C8H19ClGaN (space group No. 2)
functional: r²SCAN+rVV10
H–C nearest-neighbor distance: 1.09 Å
N–C nearest-neighbor distance: 1.49 Å
nearest-neighbour C–C distance: 1.52 Å
Ga–C nearest-neighbor distance: 1.99 Å
Ga–Cl nearest-neighbor distance: 2.23 Å

ZrNb2Al2 (space group No. 127)
functional: r2SCAN
nearest-neighbour Al–Al distance: 2.51 Å
Nb–Al nearest-neighbor distance: 2.70 Å
Zr–Al nearest-neighbor distance: 2.87 Å